Calculated properties

Crystal & Symmetry & Case & Method & Remark & Result \\
\hline
triclinic NiLaO4 & P-1 & uniaxial [001] strain of +2% & PBEsol+DMFT & - & maximum dynamically screened moment of a d shell in the paramagnetic state 1.056 Bohr magnetons; maximum equal-time d-shell moment 1.362 Bohr magnetons \\
HfTi3N4 & Pmmm & - & PBEsol+DMFT & - & maximum dynamically screened moment of a d shell in the paramagnetic state 0.108 Bohr magnetons; maximum equal-time d-shell moment 1.445 Bohr magnetons; quasiparticle mass renormalization 1.185 \\
hexagonal AlTaTiC & P-6m2 & - & PBEsol+DMFT & - & maximum dynamically screened moment of a d shell in the paramagnetic state 0.046 Bohr magnetons; maximum equal-time d-shell moment 1.550 Bohr magnetons \\
rhombohedral WCrN2 & R3m & - & PBEsol+DMFT & not the ground state & maximum dynamically screened moment of a d shell in the paramagnetic state 2.759 Bohr magnetons; maximum equal-time d-shell moment 3.083 Bohr magnetons \\